crystal & theory & remark & result \\
\hline
orthorhombic TlAgTe (100)/monoclinic As$_2$Te$_3$ (100) heterojunction & r2SCAN+rVV10 with HSE06 band edges & - & valence-band edge of TlAgTe above that of As$_2$Te$_3$ 0.335 eV; conduction-band edge of TlAgTe above that of As$_2$Te$_3$ 0.549 eV \\
P63/mmc AgCoO2(10-10) on P-4m2 InGaP2(100) [zincblende (110)] & r2SCAN+rVV10 with HSE06 band edges & - & valence-band edge of AgCoO$_2$ above that of InGaP$_2$ -0.95 eV; conduction-band edge of AgCoO$_2$ above that of InGaP$_2$ 0.07 eV \\
P-4m2 InGaAs2(112) [zincblende (110)] on F-43m AlAs(110) & r2SCAN+rVV10 with dielectric-dependent hybrid r2SCAN band edges & not checked against measurements & valence-band edge of InGaAs$_2$ above that of AlAs 0.80 eV; conduction-band edge of InGaAs$_2$ above that of AlAs -0.85 eV \\
R-3 Ba2BiSbO6(0001) on P63/mmc Sc2O2S(0001) & r2SCAN+rVV10 with HSE06 band edges & - & valence-band edge of Ba$_2$BiSbO$_6$ above that of Sc$_2$O$_2$S 0.56 eV \\
B3 BeTe (110)/tetragonal ZnSnP$_2$ (110) heterojunction, lattice match 3 & hybrid DFT (HSE06) & this method missed its lab check & valence-band edge of BeTe above that of ZnSnP$_2$ 0.08 eV; conduction-band edge of BeTe above that of ZnSnP$_2$ 0.74 eV \\
Pnma GdScO3(100) on Pnma CaSnO3(100) & r2SCAN+rVV10 with HSE06 band edges & 4f levels left out & valence-band edge of GdScO$_3$ above that of CaSnO$_3$ 0.55 eV; conduction-band edge of GdScO$_3$ above that of CaSnO$_3$ 2.63 eV \\
tetragonal AlGaAs$_2$ (112) [zincblende (110)]/tetragonal ZnSnAs$_2$ (110) heterojunction, lattice match 3 & hybrid DFT (HSE06) & not checked against measurements & valence-band edge of AlGaAs$_2$ above that of ZnSnAs$_2$ -0.42 eV; conduction-band edge of AlGaAs$_2$ above that of ZnSnAs$_2$ 0.68 eV \\
antifluorite K$_2$S (111)/tetragonal GeO$_2$ (101) heterojunction & r2SCAN+rVV10 with HSE06 band edges & - & valence-band edge of K$_2$S above that of GeO$_2$ 2.67 eV; conduction-band edge of K$_2$S above that of GeO$_2$ 2.28 eV \\
Cmc21 Ag2GeS3(100) on Pm-3m Ca3PN(110) & r2SCAN+rVV10 with HSE06 band edges & - & valence-band edge of Ag$_2$GeS$_3$ above that of Ca$_3$PN -1.40 eV; conduction-band edge of Ag$_2$GeS$_3$ above that of Ca$_3$PN -1.40 eV \\
ReO3-type ScF$_3$ (100)/hexagonal WSe$_2$ (0001) heterojunction, lattice match 2 & r2SCAN+rVV10 with HSE06 band edges & - & valence-band edge of ScF$_3$ above that of WSe$_2$ -6.86 eV; conduction-band edge of ScF$_3$ above that of WSe$_2$ 0.514 eV \\
tetragonal Zr$_3$GeO$_8$ (103)/tetragonal AlInP$_2$ (100) [zincblende (110)] heterojunction & r2SCAN+rVV10 with HSE06 band edges & - & valence-band edge of Zr$_3$GeO$_8$ above that of AlInP$_2$ -2.73 eV; conduction-band edge of Zr$_3$GeO$_8$ above that of AlInP$_2$ 0.80 eV \\
F-43m LiZnN(110) on R-3c Al2O3(01-12) & r2SCAN+rVV10 with HSE06 band edges & - & valence-band edge of LiZnN above that of Al$_2$O$_3$ 2.79 eV; conduction-band edge of LiZnN above that of Al$_2$O$_3$ -3.51 eV \\